r2SCAN shifted to the HSE06 gap gives C$_{2}$CuO$_{6}$Rb$_{2}$ (space group C2/m) a direct optical absorption onset E$_{onset}$ at 1 μm⁻¹ of 3.84 eV, a calculated E$_{onset}$ − E$_{g}$ of 0.10 eV, a direct optical absorption onset E$_{onset}$ at 10 μm⁻¹ of 3.84 eV, a direct-transition absorption coefficient α(589 nm) of 0.00 per μm and a theoretical maximum power conversion efficiency of a 0.5 μm thick solar cell from direct absorption of 0.2 %.